First-principles data

compound & method & result \\
\hline
tetragonal Si$_{3}$Ge(112) [diamond structure (110)]/cubic SiC$_{2}$N$_{4}$(110) heterojunction & r2SCAN+rVV10 with HSE06 band edges & valence band step from SiC$_{2}$N$_{4}$ to Si$_{3}$Ge 2.11 eV; conduction band step from SiC$_{2}$N$_{4}$ to Si$_{3}$Ge -2.63 eV \\
F-43m YNiBi(110) on F-43m SiC(110) & r2SCAN+rVV10 with HSE06 band edges & valence band step from SiC to YNiBi 1.61 eV; conduction band step from SiC to YNiBi -0.39 eV \\
tetragonal Ca$_{4}$Bi$_{2}$O(001)/cubic BeSe(110) heterojunction & r2SCAN+rVV10 with HSE06 band edges & valence band step from BeSe to Ca$_{4}$Bi$_{2}$O 2.62 eV; conduction band step from BeSe to Ca$_{4}$Bi$_{2}$O 0.209 eV \\
trigonal AlPO$_{4}$(0001)/tetragonal Sr$_{4}$P$_{2}$O(101) heterojunction & r2SCAN+rVV10 with HSE06 band edges & valence band step from Sr$_{4}$P$_{2}$O to AlPO$_{4}$ -4.82 eV; conduction band step from Sr$_{4}$P$_{2}$O to AlPO$_{4}$ 1.12 eV \\
cubic InSb(110)/tetragonal ZrO$_{2}$(100) heterojunction & r2SCAN+rVV10 with HSE06 band edges & valence band step from ZrO$_{2}$ to InSb 4.01 eV; conduction band step from ZrO$_{2}$ to InSb -1.59 eV \\
cubic PbSe(110)/cubic CaF$_{2}$(110) heterojunction & r2SCAN+rVV10 with HSE06 band edges & valence band step from CaF$_{2}$ to PbSe 5.13 eV \\
cubic AlAs(110)/orthorhombic AlGaN$_{2}$(100) [wurtzite (11-20)] heterojunction & r2SCAN+rVV10 with HSE06 band edges & valence band step from AlGaN$_{2}$ to AlAs 1.54 eV; conduction band step from AlGaN$_{2}$ to AlAs -0.87 eV \\
cubic NaF(100)/tetragonal Sr$_{4}$As$_{2}$O(001) heterojunction & r2SCAN+rVV10 with HSE06 band edges & valence band step from Sr$_{4}$As$_{2}$O to NaF -5.66 eV; conduction band step from Sr$_{4}$As$_{2}$O to NaF 1.43 eV \\